DFT results

With r2SCAN, from the Fermi surface, we obtain for BaIrB [Cmce] a mean plasma frequency of 1.78 eV.
With r2SCAN+rVV10, we obtain for beta-Sn-type indium antimonide a share of sunlight that a flat surface absorbs of 26 %, a plasmonic quality −ε1/ε2 at 1064 nm of 0.78, a reflectance at 1064 nm of 77 %, a transmittance of daylight through a film 10 nm thick of 12 % and a contrast of the reflectance between polarisations at 1064 nm of 7 points.
With GW (G₀W₀@PBE), we obtain for hexagonal sodium antimonide [P6₃/mmc] a calculated band gap of 1.02 eV. In the lab, it shows a band gap of 1.1 eV (α).
Calculations on InRhLu [Pnma] with r²SCAN yield a density of 10.73 g/cm³, a cohesive energy of 4.87 eV/atom and a states at Fermi level of 0.43 per eV per atom.
Calculations on potassium tetrafluorobromate [I4/mcm] with r2SCAN+rVV10 yield a net moment of 0.00 μB/atom.
With r²SCAN, we obtain for GaZnPt [I4/mmm] an energy of formation of -0.56 eV/atom.
With GGA-PBE, we obtain for Al₂ZnMn₆Ti₃ [Immm] an energy of formation of -0.21 eV/atom.
With r2SCAN+rVV10, we obtain for rubidium cadmium bromide [Pnma] a density of 4.73 g/cm³, an energy above competing phases of -24 meV/atom and a cohesive energy of 2.78 eV/atom. As measured, it has a density of 4.68 g/cm³ (NH4CdCl3 type).
Calculations on c-boron phosphide (-0.75% uniaxial strain along [111]) with WC yield an energy relative to the unstrained cell of 0.822 meV/atom and a uniaxial stress, positive in tension of -2.979 GPa.
With GGA-PBEsol, we obtain for half-Heusler AlLiSi (+1% biaxial strain in the (110) plane) (remark: without LO-TO splitting) a top optical phonon of 369 cm-1.
With GGA-PBE, we obtain for Ir₂EuB₂ [I4/mmm] a density of 11.95 g/cm³, an energy above competing phases of 99 meV/atom, a cohesive energy of 6.42 eV/atom and a states at Fermi level of 0.44 per eV per atom.
Calculations on Li4BaAl [P-3m1] with r²SCAN yield an energy of formation of -0.06 eV/atom.
Calculations on rocksalt magnesium selenide with GGA-PBEsol yield a mean electronic relative permittivity of 6.634, a mean lattice thermal conductivity at 300 K of 11.93 W/(m K), a mean lattice thermal conductivity at 300 K with a single isotope of each element of 12.29 W/(m K), a long-wavelength refractive index (mean over directions) of 2.576 and a birefringence (extraordinary less ordinary index) of 0.000. In the lab, it shows an electronic permittivity of 5.95 (rock-salt) and a refractive index of 2.44 (rock salt, at 589 nm).
Calculations on 1T'''-MoS2 [P31m] with r2SCAN+rVV10 yield a net moment of 0.00 μB/atom.
With r²SCAN, we obtain for TlHgCa₃ [Pmc2₁] an energy of formation of -0.48 eV/atom.
Calculations on BiLi₂SbS₄ [C2] with HSE yield a calculated least direct gap of 0.94 eV and a density of 4.62 g/cm³.
Calculations on Pb₃SiGe₂Sn₂ [Fmm2] with GGA-PBEsol yield a calculated band gap of 0.00 eV.
Calculations on InAl₂Cu₃O₆ [C2/m] with GGA-PBEsol (remark: doubtful) yield a hole mass (harmonic mean over directions) of 2.706 m_e.
Calculations on SCl4 [P-1] with r2SCAN+rVV10 yield a net moment of 0.00 μB/atom.
With r²SCAN, we obtain for Sn₆Ni₆Y [P6/mmm] a net moment of 0.00 μB/atom.
With r²SCAN, we obtain for Th2Ir2In [P4/mbm] a density of 13.83 g/cm³, an energy above competing phases of 31 meV/atom, a cohesive energy of 6.63 eV/atom and a states at Fermi level of 0.58 per eV per atom.
With GGA-PBEsol, we obtain for hexagonal nickel antimonide a lattice constant a of 3.915 Å, a lattice constant c of 5.075 Å, a density of 8.895 g/cm³ and a mean distance to the nearest neighbour of 2.565 Å. When it is measured, a = 3.942, c = 5.155 Å (breithauptite, niccolite type, 298 K, X-ray diffraction) and the density is 8.74 g/cm³ (breithauptite, X-ray density).
Calculations on TiS [P4/nmm] with GGA-PBEsol yield a calculated band gap of 0.00 eV.
With HSE, we obtain for NaCuCO3 [Ibca] a calculated band gap of 3.82 eV.